{"compound": "PbFe(SeO₄)₂", "space_group": "#12", "method": "r2SCAN+U", "distance to the next valence band of its spin [eV]": 1.25}
{"compound": "LaSiBO₅ stillwellite", "space_group": "#144", "method": "r2SCAN", "lattice thermal conductivity in its best direction at 300 K by the Boltzmann equation in r2SCAN [W/(m K)]": 5.30, "ratio of the lattice thermal conductivity to the linear expansion at 300 K in r2SCAN [MW/m]": 1.03}
{"compound": "FrK₂Ag₃Sb₂", "space_group": "#166", "method": "r2SCAN+rVV10 shifted to the HSE06 gap", "calculated onset above band gap [eV]": 0.07, "onset of direct absorption at 10 per μm [eV]": 2.13, "direct absorption at 589 nm [per μm]": 8.0, "efficiency of an ideal solar cell 0.5 μm thick by direct absorption [%]": 28.4}
{"compound": "Sr₃TaP₃O", "space_group": "#62", "system": "at T = 300 K", "method": "r2SCAN+rVV10", "median free path (heat carriers) [nm]": 55, "median speed (heat carriers) [km/s]": 2.2, "median lifetime (heat carriers) [ps]": 20}
{"compound": "MgCu4Sn-type GdMgNi₄", "method": "r2SCAN", "unscreened plasma energy of free electrons [eV]": 3.46, "lowest plasmon [eV]": 8.69, "plasmonic quality −ε1/ε2 at 633 nm": 0.55, "sunlight absorbed by an opaque piece [%]": 38, "daylight through a 10 nm film [%]": 29, "mean interband ε2 from 800 to 2500 nm": 49}
{"compound": "LiScGeO4", "space_group": "Pnma", "method": "r2SCAN+rVV10", "shear modulus [GPa]": 64, "Young's modulus [GPa]": 159}
{"compound": "MgBeO₂", "space_group": "#33", "method": "r2SCAN shifted to the HSE06 gap", "refractive index at 589 nm (along a)": 1.67, "refractive index at 589 nm (along b)": 1.67, "refractive index at 589 nm (along c)": 1.68}
{"compound": "MnFe₂SiGe", "space_group": "#6", "method": "r2SCAN+rVV10", "remark": "doubtful: it includes the strain energy of another functional's geometry", "formation energy [eV/atom]": -0.1}
{"compound": "C₈H₄FN₃O₃", "space_group": "#2", "method": "r2SCAN+rVV10", "energy above hull [meV/atom]": 382, "cohesive energy [eV/atom]": 5.25, "density [g/cm³]": 1.85}
{"compound": "Tl₂InMoF₆", "space_group": "#59", "method": "r2SCAN+U shifted to the HSE06 gap", "refractive index at 589 nm (along a)": 2.06, "refractive index at 589 nm (along b)": 2.01, "refractive index at 589 nm (along c)": 1.91}
{"compound": "Ca₄Ag₅Au₂", "space_group": "#10", "method": "r2SCAN", "states at Fermi level with spin-orbit coupling [per eV per atom]": 0.35}
{"compound": "tetragonal KAlF₄ (102) deposited on tetragonal AgAlS₂ (110)", "method": "r2SCAN+rVV10", "work of separation [J/m²]": 0.47, "shortest distance across [Å]": 1.77, "interface dipole [eV]": -1.65}
{"compound": "Mg₂ZnC₃N₆", "space_group": "#12", "system": "4 GPa", "method": "BEEF-vdW", "volume [Å³/atom]": 11}
{"compound": "Pr₃InO", "space_group": "#221", "system": "(111) facet, half a plane of O termination above Pr₃In", "method": "r2SCAN", "tensile surface stress averaged over directions [N/m]": 0.6}
{"compound": "Tl₂PaSn₂S₆", "space_group": "#12", "method": "r2SCAN+rVV10", "field gradient Vzz (Tl) [×10²¹ V/m²]": -8.52, "field gradient's asymmetry (Tl)": 0.12, "field gradient Vzz (Sn) [×10²¹ V/m²]": 1.08, "field gradient's asymmetry (Sn)": 0.23}
{"compound": "C₁₈H₁₅F₃O₂S₂", "space_group": "#2", "method": "r2SCAN+rVV10", "energy above hull [meV/atom]": 206, "cohesive energy [eV/atom]": 4.99, "density [g/cm³]": 1.57}